First-principles data

Q: What does EAM (force field) give for B2 TiAl (Pm-3m)?
A: The energy relative to the P4/mmm structure is 117.8 meV/atom.